| compound | symmetry | theory | bulk modulus [GPa] |
|---|---|---|---|
| Li2CdGe | Fm-3m | r2SCAN+rVV10 | 47 |
| HfW7 | Im-3m | r²SCAN | 287 |
| Ba2Cu2O13P2Te2 | C2/c | r²SCAN | 64 |
| SiTe2Y3 | Immm | r2SCAN+rVV10 | 67 |
| Ca2Ge4MgZn3 | P-4m2 | r²SCAN | 65 |
| KRh2P2 | I4/mmm | r²SCAN | 60 |
| AgS2 | Pa-3 | r²SCAN | 66 |
| In5ScSr4 | P4/mmm | r²SCAN | 36 |